Simulation summary

Q: What does r2SCAN+U give for Th2S3-type dititanium trioxide [Pnma]?
A: The total magnetic moment is 0.00 μB per formula unit.

Q: What does r²SCAN give for CoMn$_{2}$Lu$_{3}$Si$_{3}$ [P4/nmm]?
A: The net magnetic moment is 0.00 μB per formula unit.

Task: estimate the r²SCAN result for tetragonal pentatantalum trisilicide.
Answer: magnetic moment 0.00 μB per formula unit

Q: What does r²SCAN give for AlZr$_{3}$C$_{2}$ MAX phase?
A: The magnetic moment is 0.00 μB/formula unit.

Q: What does r²SCAN give for CuRaNaF$_{6}$ [P312]?
A: The net moment is 0.00 μB/formula unit.

Q: What does vdW-DF-cx give for indium monobismuthide (InBi) [P4/nmm]?
A: The total spin moment is 0.00 μB per formula unit.

Task: estimate the r2SCAN+rVV10 result for Cd2AuGaTe4 [I-4].
Answer: total magnetic moment 0.00 μB per formula unit

Task: estimate the PBE+U result for V$_{2}$AuAg$_{3}$O$_{6}$ [Pc] (remark: another spin order may be lower).
Answer: net magnetic moment 2.00 μB per formula unit

Q: What does r²SCAN give for Ag2S [P212121]?
A: The total spin moment is 0.00 μB/formula unit.

Q: What does PBE give for TiCoAl2 [I4/mmm] (remark: another spin order may be lower)?
A: The total magnetic moment is 1.32 μB per formula unit.

Q: What does r2SCAN+U give for KLiMnO2 [C2/m]?
A: The magnetic moment is 0.00 μB/formula unit.

Q: What does HSEsol give for Sn$_{8}$ZnBe$_{7}$Sb$_{16}$ [I$\bar{4}$]?
A: The magnetic moment is 0.00 μB per formula unit.